First-principles data

DFT (r2SCAN) predicts that AgTaTeO6 in P2/c has a theoretical band gap of 1.07 eV. DFT (r2SCAN) gives KHoP4O12 in C2/c a maximum phonon frequency of 1359 cm-1, an average phonon frequency ⟨ω⟩ of 510 cm-1, a Debye temperature from the mean phonon frequency of 978 K, a largest frequency gap in the phonon band structure of 98 cm-1, a vibrational energy at 0 K of 94.8 meV/atom and a specific heat at constant volume at 298 K of 0.554 kJ/(kg K). G0W0's levels and their symmetry (from r2SCAN, with HSE06's spin-orbit coupling) predicts that BeZnSi2As4 in I-4 (start: r²SCAN) has a classification margin from one-shot GW of 1.89 eV and an E_inv (G0W0, negative for inverted bands) of 1.89 eV. r2SCAN+rVV10 gives Sn4Se3S2 in C2/m a Sn 5s projected DOS at the Fermi level (states/eV per Sn atom) of 0.23, a Sn 5p projected DOS at the Fermi level (states/eV per Sn atom) of 0.10, a Se 4p projected DOS at the Fermi level (states/eV per Se atom) of 0.33 and a S 3p projected DOS at the Fermi level (states/eV per S atom) of 0.31. r2SCAN+rVV10 predicts that MgGa2Te4 in I-42m (remark: without LO-TO splitting) has a highest-frequency Γ mode without LO–TO splitting of 264 cm-1. r2SCAN with HSE06 band edges gives a cadmium dopant on a hafnium site in hafnium oxide in Pca21 (remark: further charges may be stable) a ZPL energy for electron capture by the -1 charge state of 4.91 eV, an E_rel (e⁻ capture at q = -1) of 1.04 eV, a mean phonon energy Eph for capture of an electron by the -1 charge state of 51 meV, a lower bound on the HR factor for electron capture at charge -1 of 20.6, a classical barrier for nonradiative electron capture in the -1 charge state of 3.60 eV and a luminescence peak if a centre of charge -1 captures an electron radiatively of 3.87 eV. r2SCAN+rVV10 gives LiBe2GaSe4 in Pmn21 a bulk modulus K of 60 GPa. DFT (r2SCAN) predicts that TiZn2Al in P4/mmm has a real permittivity ε′ at 633 nm of 3.8 and an imaginary part of the dielectric constant at a wavelength of 633 nm of 18. r2SCAN shifted to the HSE06 gap gives RbLa(SO4)2 in P2/c a lowest photon energy with direct absorption coefficient α_dir ≥ 1 μm⁻¹ of 7.60 eV, a theoretical absorption onset relative to the band gap of 0.04 eV, a lowest photon energy with direct absorption coefficient α_dir ≥ 10 μm⁻¹ of 7.71 eV, an α at 589 nm (direct transitions only) of 0.00 per μm and an ideal solar cell efficiency for a 0.5 μm thick absorber with direct absorption only of 0.0 %. DFT (r2SCAN) predicts that alpha-potassium bifluoride in I4/mcm has an ion-clamped dielectric constant of 1.88, a lattice contribution to the permittivity ε_latt of 4.25, a n of 1.37, a birefringence Δn of 0.022, a below-bandgap Fresnel reflectance of 0.024 and an electronic polarizability of 2.86 Å³ per formula unit. As measured, KHF2 (I4/mcm) has a refractive index of 1.327 (at 589 nm, least principal value). DFT (LDA) gives Cd4SnSe2Te3 in C2 an electronic density of states near the Fermi level (within about 0.4 eV) of 0.207 states/eV per atom. r2SCAN with spin–orbit coupling gives Rb2BaCaCl6 in P21/c a SOC-induced valence-band spin splitting of 0.00 meV, a valence-band spin-splitting constant of 0.00 eV Å, a CB spin splitting of 0.00 meV and a conduction-band spin-splitting coefficient α of 0.00 eV Å.